KPuO2 (R-3m, no. 166) / r²SCAN shifted to the HSE06 gap / calculated excess of the optical onset over the energy gap 0.08 eV / direct optical absorption onset E_onset at 10 μm⁻¹ 2.08 eV / coefficient of direct absorption for 589 nm light 13 per μm / ideal solar conversion efficiency of a 0.5 micron thick PV cell without phonon-assisted absorption 27.4 %